{"formula": "Pb2Sc2STe4", "sg": "R3m", "xc": "rVV10", "bulk elastic modulus [GPa]": 30}
{"formula": "wadeite-type Rb₂TiSi₃O₉", "xc": "r2SCAN", "bulk elastic modulus [GPa]": 80}
{"formula": "strontium lead sulfide (Sr₃PbS₄)", "sg": "No. 221", "xc": "r2SCAN+rVV10", "bulk elastic modulus [GPa]": 56}
{"formula": "wurtzite gallium antimonide", "sg": "No. 186", "experiment": "GaSb (zincblende, F-43m): bulk modulus 56 GPa", "xc": "r2SCAN+rVV10", "bulk elastic modulus [GPa]": 56}
{"formula": "BaTe3", "sg": "Cmcm", "xc": "LDA", "bulk elastic modulus [GPa]": 19}
{"formula": "La4C2F5", "sg": "Immm", "xc": "r2SCAN", "bulk elastic modulus [GPa]": 63}
{"formula": "Fe₉Zn intermetallic", "sg": "No. 65", "xc": "r2SCAN", "bulk elastic modulus [GPa]": 165}
{"formula": "yttrium titanium tantalate", "sg": "No. 14", "xc": "r2SCAN", "bulk elastic modulus [GPa]": 170}
{"formula": "copper gallium aluminum telluride (CuGa₄AlTe₈)", "sg": "No. 111", "xc": "r2SCAN+rVV10", "bulk elastic modulus [GPa]": 39}
{"formula": "SrCa₄Pd₅ intermetallic", "sg": "No. 123", "xc": "r2SCAN", "bulk elastic modulus [GPa]": 58}
{"formula": "Mg₂Si₂As₃P", "sg": "No. 5", "xc": "r2SCAN", "bulk elastic modulus [GPa]": 69}
{"formula": "YAlGeO5", "sg": "Pbam", "xc": "r2SCAN", "bulk elastic modulus [GPa]": 198}
{"formula": "La2Pd6Ga", "sg": "P-3m1", "xc": "r2SCAN", "bulk elastic modulus [GPa]": 117}
{"formula": "barium titanium vanadium oxide (Ba₃Ti₂VO₉)", "sg": "No. 12", "xc": "r2SCAN+U", "bulk elastic modulus [GPa]": 155}
{"formula": "ZrTiCS", "sg": "P63mc", "xc": "r2SCAN", "bulk elastic modulus [GPa]": 177}
{"formula": "barium calcium copper sulfide (BaCaCuS₃)", "sg": "No. 12", "xc": "r2SCAN", "bulk elastic modulus [GPa]": 37}
{"formula": "Eu4PtPd", "sg": "C2/m", "xc": "PET-OMat-S (machine-learned potential)", "bulk elastic modulus [GPa]": 18}
{"formula": "La2Mn2O7", "sg": "Fd-3m", "xc": "r2SCAN+U", "bulk elastic modulus [GPa]": 177}
{"formula": "palladium platinum silicide (Pd₅Pt₄Si₄)", "sg": "No. 87", "xc": "r2SCAN", "bulk elastic modulus [GPa]": 196}
{"formula": "CuAg", "sg": "P-3m1", "xc": "PET-OMat-S (machine-learned potential)", "bulk elastic modulus [GPa]": 108}
{"formula": "palladium selenite", "sg": "No. 62", "xc": "r2SCAN", "bulk elastic modulus [GPa]": 34}
{"formula": "MgBeGe₂As₄", "sg": "No. 82", "xc": "r2SCAN", "bulk elastic modulus [GPa]": 68}
{"formula": "Sc2WOs4IrB2", "sg": "P4/mbm", "xc": "r2SCAN", "bulk elastic modulus [GPa]": 290}
{"formula": "Sr₃Rh₂Ga₉ intermetallic", "sg": "No. 71", "xc": "r2SCAN", "bulk elastic modulus [GPa]": 54}
{"formula": "sodium strontium arsenide (NaSrAs)", "sg": "No. 216", "xc": "PBEsol", "bulk elastic modulus [GPa]": 31}
{"formula": "Rh₅CuAl₄ intermetallic", "sg": "No. 123", "xc": "r2SCAN", "bulk elastic modulus [GPa]": 213}
{"formula": "HgIn2Te4", "sg": "I-42m", "experiment": "bulk modulus 29.9 GPa (defect stannite, single crystal, 77 K or room temperature, ultrasonic pulse superposition)", "xc": "LAK", "bulk elastic modulus [GPa]": 26}
{"formula": "lead zirconium oxide (PbZrO₄)", "sg": "No. 65", "xc": "r2SCAN", "bulk elastic modulus [GPa]": 176}
{"formula": "Fr2AgInCl6", "sg": "Fm-3m", "xc": "PET-MAD-S 1.6 (machine-learned potential)", "bulk elastic modulus [GPa]": 32}
{"formula": "ZrGe₂O₆", "sg": "No. 136", "xc": "r2SCAN", "bulk elastic modulus [GPa]": 232}
{"formula": "MgZnGe₂O₆", "sg": "No. 15", "xc": "r2SCAN", "bulk elastic modulus [GPa]": 109}
{"formula": "Cu₂GaBSe₄", "sg": "No. 82", "xc": "r2SCAN", "bulk elastic modulus [GPa]": 81}